formula & space group & theory & real permittivity ε′ at 633 nm & imaginary part of the dielectric function at 633 nm \\
\hline
SrNiPdAs2 & P4/nmm & r2SCAN meta-GGA & -5.1 & 7.5 \\
tetragonal SnSc & #141 & r2SCAN meta-GGA & 7.0 & 26 \\
hexagonal AlCoU & #189 & r2SCAN meta-GGA & 1.5 & 29 \\
anti-ThCr2Si2-type Ce2BiO2 & I4/mmm & r2SCAN meta-GGA & 4.1 & 4.8 \\
trigonal Ga$_{2}$MnNb$_{3}$C$_{2}$ & #156 & r2SCAN meta-GGA & 6.6 & 21 \\
BaAu5In & R-3m & r2SCAN meta-GGA & -9.5 & 16 \\
rhombohedral HfIn$_{3}$Y$_{3}$Te$_{8}$ & #166 & r²SCAN+rVV10 & 14 & 6.4 \\
tetragonal AlMoMn$_{2}$ & #123 & r2SCAN meta-GGA & 9.5 & 18 \\
MgPd2 & C2/m & r2SCAN meta-GGA & -7.9 & 22 \\
orthorhombic InMgCa & #62 & r2SCAN meta-GGA & -10 & 22 \\
tetragonal CuNiFe$_{2}$N & #123 & r2SCAN meta-GGA & 5.0 & 15 \\
trigonal Ag$_{3}$MgLa$_{2}$ & #164 & r2SCAN meta-GGA & -7.0 & 14 \\
monoclinic Ag$_{6}$SeF$_{5}$ & #12 & r2SCAN meta-GGA & 3.8 & 2.8 \\
cubic AgCu$_{4}$Y & #216 & r2SCAN meta-GGA & -3.4 & 21 \\
tetragonal SnPt$_{2}$LaSi & #129 & r2SCAN meta-GGA & -2.0 & 20 \\
orthorhombic Sc$_{4}$AsTe$_{3}$ & #65 & r2SCAN meta-GGA & 4.2 & 6.1 \\